DFT results

[r2SCAN and HSE06] α-Sr2CuB2O6: highest polar longitudinal optical phonon frequency = 1395 cm-1
[r2SCAN] LaY5N6 (C2/m): highest polar longitudinal optical phonon frequency = 540 cm-1